Calculated properties

* CaAl₂Ge₂ (P-3m1, #164): DFT-HSE06 (remark: without LO-TO splitting) maximum zone-center phonon frequency (no LO-TO splitting) 326 cm^-1
* V₄NbC₄ (I4/m, #87): GFN1-xTB (tight binding) (remark: without LO-TO splitting) maximum zone-center phonon frequency (no LO-TO splitting) 604 cm^-1